Er2Pt in No. 62 / r2SCAN / formation enthalpy -1.1 eV/atom